Calculated properties

compound	symmetry	case	method	remark	result
cubic BaZrO3	Pm-3m	+2.4% uniaxial strain along [111], other dimensions held	DFT-LDA	doubtful	orientationally averaged effective hole mass (harmonic average) 1.210 m_0
spinel Lu2CdSe4	-	+1.5% biaxial strain in the (110) plane, other dimensions held	DFT (PBEsol)	-	orientationally averaged effective hole mass (harmonic average) 0.273 m_0; energy relative to the unstrained structure 4.747 meV/atom; ⟨σ_∥⟩ (tension positive) 1.949 GPa
In3AlGa2P6	P31m, No. 157	-	DFT (PBEsol)	-	orientationally averaged effective hole mass (harmonic average) 0.238 m_0
Zn6MoWN8	Pm, No. 6	+0.5% biaxial strain in the (010) plane	r2SCAN meta-GGA	-	orientationally averaged effective hole mass (harmonic average) 1.412 m_0; energy relative to the unstrained structure 0.483 meV/atom; ⟨σ_∥⟩ (tension positive) 1.257 GPa